Q: What does r²SCAN+U and HSE06 give for Sr2V3O9 (Cc)?
A: The highest longitudinal piezoelectric constant e is 0.73 C/m2, the maximum longitudinal piezoelectric coefficient d33* is 7.5 pC/N, the max. piezo charge constant d (shear mode) is 8.1 pC/N, the abs(dh) is 4.8 pC/N, the longitudinal piezoelectric g constant maximised over direction is 54.6 mV m/N and the maximum thickness-mode electromechanical coupling coefficient k_t² is 3.1 %.